{"compound": "Pd6PtSc", "space_group": "P4/mmm, #123", "method": "r2SCAN", "R(450 nm) [%]": 61, "R(550 nm) [%]": 58, "R(633 nm) [%]": 56, "R(650 nm) [%]": 57}
{"compound": "LaWGe3", "space_group": "P63/mmc", "method": "r2SCAN", "R(450 nm) [%]": 52, "R(550 nm) [%]": 50, "R(633 nm) [%]": 47, "R(650 nm) [%]": 47}
{"compound": "Al11Ba3", "space_group": "Immm, #71", "method": "r2SCAN", "R(450 nm) [%]": 64, "R(550 nm) [%]": 63, "R(633 nm) [%]": 63, "R(650 nm) [%]": 63}
{"compound": "Al2SiSnSr", "space_group": "P3m1, #156", "method": "r2SCAN", "R(450 nm) [%]": 53, "R(550 nm) [%]": 46, "R(633 nm) [%]": 45, "R(650 nm) [%]": 45}